Within r2SCAN, CaSc2PaS6 (R3) is found to have a per-atom electron population of the occupied Sc(3d) states of 1.6, a per-atom electron population of the occupied Pa(6d) states of 2.3, a per-atom electron population of the occupied Pa(5f) states of 1.8, a DOS-weighted average of E − E_VBM over occupied Pa 5f states of -1.26 eV, a per-atom electron population of the occupied S(3p) states of 4.8 and a DOS-weighted average of E − E_VBM over occupied S 3p states of -3.53 eV. Rb3Cd2FeCl9 (C2/m) was studied in r2SCAN+U+rVV10, where its per-atom electron population of the occupied Rb(4p) states equals 6.0, its DOS-weighted average of E − E_VBM over occupied Rb 4p states equals -9.52 eV, its per-atom electron population of the occupied Cd(4d) states equals 10, its DOS-weighted average of E − E_VBM over occupied Cd 4d states equals -7.54 eV, its per-atom electron population of the occupied Fe(3d) states equals 6.2 and its DOS-weighted average of E − E_VBM over occupied Fe 3d states equals -3.48 eV. Within r2SCAN, EuNiAl9 (P63/mmc, #194) is found to have a per-atom electron population of the occupied Eu(5d) states of 1.7, an occupied Eu 5d band center relative to the Fermi level of -3.05 eV, a per-atom electron population of the occupied Eu(4f) states of 6.9, an occupied Eu 4f band center relative to the Fermi level of -0.56 eV, a per-atom electron population of the occupied Ni(3d) states of 8.9 and an occupied Ni 3d band center relative to the Fermi level of -3.07 eV. Within r2SCAN+rVV10, SnH5C2PO3 (Cc) is found to have a per-atom electron population of the occupied C(2p) states of 3.4, a DOS-weighted average of E − E_VBM over occupied C 2p states of -4.40 eV, a per-atom electron population of the occupied P(3p) states of 1.3, a DOS-weighted average of E − E_VBM over occupied P 3p states of -5.60 eV, a per-atom electron population of the occupied O(2p) states of 5.0 and a DOS-weighted average of E − E_VBM over occupied O 2p states of -3.50 eV. La4Si4I3 (C2/m, #12) was studied in r2SCAN+rVV10, where its per-atom electron population of the occupied La(5d) states equals 2.2, its occupied La 5d band center relative to the Fermi level equals -2.83 eV, its per-atom electron population of the occupied La(4f) states equals 0.2, its occupied La 4f band center relative to the Fermi level equals -2.12 eV, its per-atom electron population of the occupied Si(3p) states equals 2.8 and its occupied Si 3p band center relative to the Fermi level equals -3.23 eV. Within r2SCAN, LiGa(SeO4)2 (C2/m, #12) is found to have a per-atom electron population of the occupied Ga(4s) states of 0.5, a DOS-weighted average of E − E_VBM over occupied Ga 4s states of -7.34 eV, a per-atom electron population of the occupied Ga(4p) states of 0.8, a DOS-weighted average of E − E_VBM over occupied Ga 4p states of -5.49 eV, a per-atom electron population of the occupied Se(4p) states of 1.4 and a DOS-weighted average of E − E_VBM over occupied Se 4p states of -5.69 eV. ZnIn2CrO6 (P1, #1) was studied in r2SCAN+U, where its per-atom electron population of the occupied Cr(3d) states equals 3.9, its DOS-weighted average of E − E_VBM over occupied Cr 3d states equals -2.91 eV, its per-atom electron population of the occupied O(2p) states equals 5.0 and its DOS-weighted average of E − E_VBM over occupied O 2p states equals -2.83 eV. Within r2SCAN, Y2TiTaSi2 (P-4m2, #115) is found to have a per-atom electron population of the occupied Y(4d) states of 2.1, an occupied Y 4d band center relative to the Fermi level of -1.81 eV, a per-atom electron population of the occupied Ti(3d) states of 2.9, an occupied Ti 3d band center relative to the Fermi level of -1.30 eV, a per-atom electron population of the occupied Ta(5d) states of 4.1 and an occupied Ta 5d band center relative to the Fermi level of -1.69 eV. Within r2SCAN+U, Li2MnSnCl6 (R3, #146) is found to have a per-atom electron population of the occupied Mn(3d) states of 5.2, a DOS-weighted average of E − E_VBM over occupied Mn 3d states of -3.30 eV, a per-atom electron population of the occupied Sn(5s) states of 1.9, a DOS-weighted average of E − E_VBM over occupied Sn 5s states of -4.53 eV, a per-atom electron population of the occupied Sn(5p) states of 1.3 and a per-atom electron population of the occupied Cl(3p) states of 5.6. MgZnGeO4 (P4122, #91) was studied in r2SCAN, where its per-atom electron population of the occupied O(2p) states equals 5.2 and its DOS-weighted average of E − E_VBM over occupied O 2p states equals -2.39 eV. La3AuO (Pnma, #62) was studied in r2SCAN+rVV10, where its per-atom electron population of the occupied La(5d) states equals 2.1, its occupied La 5d band center relative to the Fermi level equals -1.96 eV, its per-atom electron population of the occupied La(4f) states equals 0.2, its occupied La 4f band center relative to the Fermi level equals -2.49 eV, its per-atom electron population of the occupied Au(5d) states equals 9.4 and its occupied Au 5d band center relative to the Fermi level equals -5.10 eV. Within r2SCAN, CaMnOSe (Cmc21, #36) is found to have a per-atom electron population of the occupied Mn(3d) states of 5.3, a DOS-weighted average of E − E_VBM over occupied Mn 3d states of -2.14 eV, a per-atom electron population of the occupied O(2p) states of 5.3, a DOS-weighted average of E − E_VBM over occupied O 2p states of -3.68 eV, a per-atom electron population of the occupied Se(4p) states of 5.3 and a DOS-weighted average of E − E_VBM over occupied Se 4p states of -2.42 eV. Within r2SCAN, LaMg4In2 (P42/mnm, #136) is found to have a per-atom electron population of the occupied In(5p) states of 3.4 and an occupied In 5p band center relative to the Fermi level of -1.95 eV. Within r2SCAN+rVV10, La3YTe6 (R-3, #148) is found to have a per-atom electron population of the occupied Te(5p) states of 4.6 and a DOS-weighted average of E − E_VBM over occupied Te 5p states of -1.81 eV. CaNiPdO4 (Imma) was studied in r2SCAN+U, where its per-atom electron population of the occupied Ni(3d) states equals 8.2, its DOS-weighted average of E − E_VBM over occupied Ni 3d states equals -3.01 eV, its per-atom electron population of the occupied Pd(4d) states equals 7.9, its DOS-weighted average of E − E_VBM over occupied Pd 4d states equals -4.43 eV, its per-atom electron population of the occupied O(2p) states equals 5.1 and its DOS-weighted average of E − E_VBM over occupied O 2p states equals -3.52 eV. Within r2SCAN, Gd5In3 (I4/mcm, #140) is found to have a per-atom electron population of the occupied Gd(5d) states of 2.0, an occupied Gd 5d band center relative to the Fermi level of -1.31 eV, a per-atom electron population of the occupied Gd(4f) states of 7.0, an occupied Gd 4f band center relative to the Fermi level of -5.55 eV, a per-atom electron population of the occupied In(5s) states of 1.2 and an occupied In 5s band center relative to the Fermi level of -5.34 eV.